With r2SCAN+rVV10, against HSE06's band edges, we obtain for a substitutional As impurity at the S site in ordered Hg0.25Cd0.75S [P-43m, no. 215] a defect's acceptor level, above the valence-band top of 0.83 eV, a defect's deepest level, from the nearer band edge of 0.83 eV, a peak of the defect's emission of 0.49 eV and a defect's classical barrier to capture of 0.17 eV.
With r2SCAN, against HSE06's band edges, we obtain for a substitutional Sc impurity at the Al site in Al2CO [R-3m, no. 166] a defect's acceptor level, above the valence-band top of 1.64 eV and a defect's deepest level, from the nearer band edge of 0.12 eV.
Calculations on interstitial S in Y3BiO6 [R-3] with r2SCAN, against HSE06's band edges yield a defect's acceptor level, above the valence-band top of 1.30 eV and a defect's deepest level, from the nearer band edge of 1.30 eV.
Calculations on interstitial Mo in β-MgMoO4 [C2/m, no. 12] with r2SCAN, against HSE06's band edges yield a defect's acceptor level, above the valence-band top of 4.67 eV and a defect's deepest level, from the nearer band edge of 2.45 eV.